According to r2SCAN, double perovskite Ba$_{2}$YBiO$_{6}$ (111) in Fm-3m (a half layer of Bi termination above BaO$_{3}$) has a mean in-plane tensile surface stress of 0.5 N/m.
According to r2SCAN with HSE06 band edges, a Cl dopant on an O site in La$_{3}$YO$_{6}$ in Ia-3 (under the most favorable growth conditions for the defect) (remark: further charges may be stable) has a formation energy at the VBM for charge state +1 of -2.39 eV.
According to HSE06, SrPt$_{5}$ in P6/mmm (-1.2% isotropic strain within the (10-10) plane) has a wavenumber of the lowest-lying optical phonon at the Brillouin zone centre (negative if imaginary) of 66.25 cm-1.
According to r2SCAN, Ca$_{3}$MoO$_{6}$ in P2$_{1}$/c (absolute temperature 300 K) has a κ$_{L}$,a of 2.1 W/(m·K), a κ$_{L}$,b of 2.4 W/(m·K) and a lattice thermal conductivity along the c axis of 2.2 W/(m·K).
According to HSE06, Mn$_{3}$CrO$_{6}$ (01-12) in R-3 (O termination above O and Mn, from the bulk band edges) has a surface IP of 6.3 eV.
According to r2SCAN+rVV10, Cu$_{3}$TaTe$_{2}$Se$_{2}$ in Cmm2 has a volume of 24 Å^3/atom.
According to a learned potential, amorphous Si69Al31 oxide has a mass density ρ$_{m}$ of 2.309 g cm⁻³, a total atomic number density of 69.097 atoms/nm³ and a mean coordination number (CN) of cations of 4.044.
At the r2SCAN level, ScAl$_{3}$N$_{4}$ in Pmn2$_{1}$ shows a modulus of elasticity in shear of 94 GPa and a Young's modulus of 241 GPa.